Calculated properties

## Sr4CoFeO8 (Cmmm)
r2SCAN+U results
K_0: 121 GPa

## Hf2Co2Ir2GaAl (P-4m2)
r²SCAN results
Ga quadrupolar coupling magnitude: 0.273 MHz
highest Ga NQR frequency: 0.136 MHz
principal EFG component V_zz at the Al site: -0.03 ×10²¹ V/m²

## TiRhGe (P-62m)
PBEsol results
formation energy from the elements: -0.81 eV/atom

## LuNbO4 (P4/nbm)
r2SCAN+D3(BJ)-ATM results
remark: doubtful
harmonic average of the effective mass of holes over crystal directions: 6.265 mₑ

## Ba2HfZrS6 (Fm-3m), hole transport
r2SCAN+SOC results
remark: The undoped crystal's own electrons and holes change the coefficient by 10 μV/K or more up to 10¹⁹ per cm³ at 900 K, and the second set's often at heavier doping and lower temperature too. Those values, of which some even have their sign reversed, hang on the gap, and on giving electrons and holes the same relaxation time. r2SCAN usually makes a gap too narrow. HSE06 gives these bands a gap of 1.25 eV
peak τ-scaled power factor σS²/τ at 300 K: 24 ×10¹⁰ W/(m K² s)
peak τ-scaled power factor σS²/τ at 600 K: 56 ×10¹⁰ W/(m K² s)
peak τ-scaled power factor σS²/τ at 900 K: 86 ×10¹⁰ W/(m K² s)

## LaAgOSe (P4/nmm), neutral La interstitial, 32-atom host supercell, chemical potentials taken from the elemental phases
HSE06 results
remark: doubtful: it includes the strain energy of another functional's geometry
defect formation energy: 4.00 eV

## Zr5TaGe4 (P4/m), neutral vacancy on the Zr sublattice (4-fold site), supercell size: 30 atoms
PBEsol results
density of states N(E) averaged over approximately E_F ± 0.4 eV: 0.572 states/eV per atom

## MoPd9Zn2 (P4/mmm)
r²SCAN results
Bader partial charge averaged over Mo sites: 1.10 e
Bader partial charge averaged over Pd sites: -0.24 e
Bader partial charge averaged over Zn sites: 0.54 e

## Ni2IrTe6 (P-31m)
r2SCAN+rVV10 results
electronic density of states at the Fermi level N(E_F): 0.37 per eV per atom

## La2OSeF2 (R-3m)
r²SCAN results
C11: 170 GPa
C12: 78.8 GPa
C13: 55.3 GPa
C33: 161 GPa
C44: 45.1 GPa
C14: 6.3 GPa

## NaCl(110)/CaBr2(010) junction
r2SCAN+rVV10 results
W_sep: 0.282 J/m²
smallest cross-interface atomic separation: 2.76 angstrom
dipole-induced potential shift at the interface: -1.91 eV

## P63/mmc Zr(0001) on R-3c Zr3O(0001)
r2SCAN+rVV10 results
W_sep: 4.07 J/m²
smallest cross-interface atomic separation: 3.16 angstrom
Φ(film) − Φ(substrate): -0.0177 eV

## FePd5(100) surface (Cmmm)
r²SCAN results
work function: 4.81 eV

## BaNiPdGe2 (I-4m2)
r²SCAN results
remark: metallic, and in good metals electrons carry most of the heat
calculated density: 6.93 g/cm3
bulk modulus (K): 53.2 GPa
Debye temp.: 205 K
minimum lattice thermal conductivity: 0.49 W m⁻¹ K⁻¹

## SiSeS (P2_1/c)
r2SCAN+rVV10 results
formation energy from the elements: -0.62 eV/atom

## Y2NiAlO6 (P2_1/c)
r2SCAN+U results
K_0: 189 GPa

## Li3P7 (P2_12_12_1), n-type carriers
HSE06+SOC results
thermoelectric power (TEP) at 600 K with doping of 1e+18 per cubic centimetre: -722 μV/K
thermoelectric power (TEP) at 600 K with doping of 1e+19 per cubic centimetre: -524 μV/K
thermoelectric power (TEP) at 600 K with doping of 1e+20 per cubic centimetre: -328 μV/K
thermoelectric power (TEP) at 600 K with doping of 1e+21 per cubic centimetre: -140 μV/K

## Y2Pt4SnGe3 (P-4m2)
r²SCAN results
intensity reflection coefficient at 450 nm: 41 %
intensity reflection coefficient at 550 nm: 45 %
intensity reflection coefficient at 633 nm: 55 %
intensity reflection coefficient at 650 nm: 57 %

## MoP (P-6m2)
r²SCAN results
mean atoms-in-molecules (AIM) basin volume for Mo: 13.7 Å^3
mean atoms-in-molecules (AIM) basin volume for P: 15.2 Å^3

## YN(100)/K2PtCl4(201) junction, fit 2
r2SCAN+rVV10 results
W_sep: 0.332 J/m²
smallest cross-interface atomic separation: 2.92 angstrom
dipole-induced potential shift at the interface: 0.0607 eV

## CdCuOS (P4/nmm)
HSE06 results
remark: doubtful: it relaxed to a cell whose proportions differ from the given one's by over 8%
lowest optical phonon frequency at Γ (imaginary shown as negative): 15.95 1/cm

## SrCeI4 (C2/c)
HSE06 results
highest Ce on-site moment magnitude within atom-centered spheres: 1.05 μ_B

## Mn3Al2Si3O12 (Ia-3d)
r2SCAN+U results
remark: in its own antiferromagnetic order
net magnetic moment μ: 0.00 Bohr magnetons per atom

## CdIn2Se4 (I-42m)
r²SCAN results
powder SHG coefficient: 34.3 pm/V
max. d_SHG (all polarizations parallel): 46.8 pm/V
Miller's delta: 0.176 pm/V